Calculated properties

Formula	Symmetry	Functional	Remark	Result
antifluorite Li2S	-	PET-OMat-S (machine-learned potential)	-	unit cell volume 184.9 Å³; number of formula units Z 4
EuTiCr3As5	P4/nmm	r2SCAN	-	unit cell volume 374.2 Å³; number of formula units Z 2
NiVB3	No. 63	r2SCAN	-	unit cell volume (20 atoms) 156.6 Å³; volume per atom 7.830 Å³
MnP-type WP	No. 62	PET-OMat-S (machine-learned potential)	-	unit cell volume 117.3 Å³; number of atoms in the cell 8; volume per atom 14.67 Å³
SrCoSO	Cmcm	PBE	not the ground state	unit cell volume 276.9 Å³; number of formula units Z 4
ZrTi2S3Se3	P3m1	r2SCAN+D3(BJ)	-	unit cell volume 194.3 Å³; number of atoms in the cell 9
LiNbRhIn	F-43m	r2SCAN	-	unit cell volume (Z = 4) 251.7 Å³; volume per atom 15.73 Å³
HfNbC2	R-3m	r2SCAN	-	unit cell volume (hexagonal axes, 12 atoms) 141.8 Å³
In4GaAs2Sb3	No. 119	vdW-DF2	-	unit cell volume 712.2 Å³; number of formula units Z 2; volume per atom 35.61 Å³
Zr3Ag	No. 139	MS-B86bl	-	unit cell volume 169.7 Å³; number of atoms in the cell 8; volume per atom 21.21 Å³
ZrNb2N3	No. 139	PBEsol	-	unit cell volume 131.3 Å³; number of atoms in the cell 12
CoVGe	No. 62	vdW-DF3-opt1	-	unit cell volume (Z = 4) 149.5 Å³
Rb2TeSe2	No. 36	r2SCAN+rVV10	-	unit cell volume (20 atoms) 689.6 Å³; volume per atom 34.48 Å³
TaP	No. 109	revTPSS	-	unit cell volume 124.2 Å³; number of formula units Z 4
Au7TlO4	No. 12	r2SCAN	-	unit cell volume (Z = 2) 456.1 Å³; volume per atom 19.01 Å³
Al2ZnSc3	No. 123	PET-OMat-S (machine-learned potential)	-	unit cell volume 115.1 Å³; number of atoms in the cell 6
SnZn2GeO6	No. 146	PBE	-	unit cell volume (hexagonal axes) 333.1 Å³; number of formula units Z 3; volume per atom 11.10 Å³
MgCdS2	P-4m2	r2SCAN	-	unit cell volume (8 atoms) 192.0 Å³
PtKCsTe2	No. 44	PBEsol	-	unit cell volume 347.7 Å³; number of atoms in the cell 10
NiTiP	No. 194	SCAN	-	unit cell volume 77.89 Å³; number of formula units Z 2
NaAs3O4I2	No. 38	r2SCAN	-	unit cell volume 359.3 Å³; number of atoms in the cell 20
VAu3NaTe4	No. 215	rMS-RPBEl	-	unit cell volume (9 atoms) 274.0 Å³
C20H12Cd3N2O12	P-1	r2SCAN+rVV10	-	unit cell volume (49 atoms) 472.9 Å³; volume per atom 9.650 Å³
Ga5P3AsSb	No. 160	r2SCAN+D4	-	unit cell volume (hexagonal axes, 30 atoms) 662.4 Å³; volume per atom 22.08 Å³